First-principles data

- Ba2CrO4 [#62]: r2SCAN+U me* 1.40 m_0
- As2BaMgSr [#36]: r2SCAN computed min. direct gap 1.497 eV
- ZrTa2Ru3 [P4/mmm]: r2SCAN 4d-projected electron count per Zr site in the occupied bands 2.9, occupied Zr 4d band centre relative to EF -2.43 eV, 5d-projected electron count per Ta site in the occupied bands 3.7, occupied Ta 5d band centre relative to EF -3.75 eV, 4d-projected electron count per Ru site in the occupied bands 7.3, occupied Ru 4d band centre relative to EF -3.31 eV
- hexagonal AlB2 (0001)/tetragonal CoSn2 (110) interface: r2SCAN+rVV10 work of separation per unit area 1.91 J m-2, minimum interfacial distance 2.37 Å, work function difference (AlB2 minus CoSn2) 0.02 eV